DFT results

Formula  Space group  System  Theory  Remark  Energy of cleavage [J/m²]
4H-SnS2  P6_3mc, hexagonal  nanosheet, 1-layer-thick film  PBEsol+D3(BJ)  -  0.51
PbTiCl3I3  P3  sheet, 1 layer  LDA  -  0.15
Ta2PdS6  C2/m  sheet, 1 layer  PBE+D3(BJ)  -  0.52
1T-VS2  -  nanosheet, 1-layer-thick film  rev-vdW-DF2  -  0.46
In4Te2SeS  Cm, monoclinic  nanosheet, 1-layer-thick film  PBE+D3(BJ)  -  0.32
sudovikovite (PtSe2)  -  nanosheet, 2 layers thick  LDA  -  0.41
SnGeSb4Te8  Cm, monoclinic  nanosheet, 1-layer-thick film  PBE+D3(BJ)  -  0.49
rhombohedral graphite (C)  R-3m  sheet, 2 layers  r²SCAN+rVV10  -  0.43
ordered In0.5Ga0.5S  R3m, rhombohedral  nanosheet, 1-layer-thick film  PBE+D3(BJ)  -  0.30
Sn4VS10  C2/m, monoclinic  nanosheet, 2 layers thick  PBE+D3(BJ)  doubtful: the cells may differ in a second way, such as a distortion that only some of them made, so their differences needn't come from the stated change  0.32
gamma-GaSe  R3m  sheet, 1 layer  PET-OMAD-S+D3(BJ) (machine-learned potential)  -  0.48
GaInSSe  P3m1, trigonal  nanosheet, 1-layer-thick film  PBE+D3(BJ)  -  0.36
MoSSe  Pnma, orthorhombic  nanosheet, 1-layer-thick film  r²SCAN+D3(BJ)  -  0.43
2H-WSSe  P63mc  sheet, 2 layers  PBE+D3(BJ)  -  0.64
InS  P63/mmc  sheet, 4 layers  PBE+D3(BJ)  -  0.30
GaCuBr4  P2/m, monoclinic  nanosheet, 1-layer-thick film  PBE+D3(BJ)  -  0.25
3R-WS2  R3m  sheet, 2 layers  MACE-MPA-0+D3(BJ) (machine-learned potential)  -  0.48
ordered In0.5Ga0.5Se  R3m, rhombohedral  nanosheet, 1-layer-thick film  PBE+D3(BJ)  -  0.31
ordered In0.25Ga0.75Se  P2_1/m, monoclinic  nanosheet, 2 layers thick  PET-OMAD-S+D3(BJ) (machine-learned potential)  -  0.51
PbCuO2  P4mm, tetragonal  nanosheet, 2 layers thick  rev-vdW-DF2  -  0.62
ordered AlTe0.5Se0.5  R3m, rhombohedral  nanosheet, 2 layers thick  PET-OMAD-S+D3(BJ) (machine-learned potential)  -  0.41
HfSSe  P-3m1  sheet, 3 layers  SevenNet-l3i5+D3(BJ) (machine-learned potential)  -  0.43
tetradymite-type Sb2SeTe2  R-3m  sheet, 3 layers  LDA  -  0.33
SnCuO2  P4mm, tetragonal  nanosheet, 2 layers thick  revPBE+D3(BJ)  -  0.67
BP  Fmm2, orthorhombic  nanosheet, 5 layers thick  rev-vdW-DF2  -  0.27
ordered SnSe0.5S1.5  P-3m1, trigonal  nanosheet, 3 layers thick  MACE-MPA-0+D3(BJ) (machine-learned potential)  -  0.36
BiSbS3  R3m, rhombohedral  nanosheet, 3 layers thick  PBE+D3(BJ)  -  0.36
ZrTe2  P-3m1  sheet, 3 layers  PBE+D3(BJ)  -  0.61
Bi5SbTe9  Cm  sheet, 1 layer  PET-OMat-S+D3(BJ) (machine-learned potential)  -  0.40
BN  P-6m2, hexagonal  nanosheet, 3 layers thick  rev-vdW-DF2  -  0.38
3R-MoS2  R3m  sheet, 4 layers  PBE+D3(BJ)  -  0.56
Mo2WS6  Cm, monoclinic  nanosheet, 1-layer-thick film  PBE+D3(BJ)  -  0.53